First-principles data

lithium uranium iron antimonide (LiUFe<sub>4</sub>Sb<sub>4</sub>) (Cmmm, no. 65) by optB88-vdW (remark: doubtful: it includes the strain energy of another functional's geometry) → E<sub>form</sub> 0.0 eV/atom
rhodium sulfide (Rh<sub>3</sub>S<sub>8</sub>) (P2<sub>1</sub>/c, no. 14) by r2SCAN meta-GGA → E<sub>form</sub> -0.5 eV/atom
Y<sub>3</sub>CuAl<sub>5</sub> intermetallic (P-62m, no. 189) by DFT (PBEsol) → E<sub>form</sub> -0.5 eV/atom
Ti<sub>7</sub>Ni intermetallic (Im-3m, no. 229) by PET-OMat-S (machine-learned potential) → E<sub>form</sub> 0.0 eV/atom
rubidium osmium fluoride (RbOsF<sub>6</sub>) (R-3, no. 148) by DFT (PBEsol) → E<sub>form</sub> -2.2 eV/atom
BeCoSi<sub>2</sub>O<sub>6</sub> (Ibam, no. 72) by r2SCAN+U → E<sub>form</sub> -2.7 eV/atom
K3HoV2O8 (P-3m1) by r2SCAN meta-GGA → E<sub>form</sub> -2.8 eV/atom
calcium palladium oxide (CaPd<sub>2</sub>O<sub>4</sub>) (I4<sub>1</sub>/a, no. 88) by r2SCAN meta-GGA → E<sub>form</sub> -1.3 eV/atom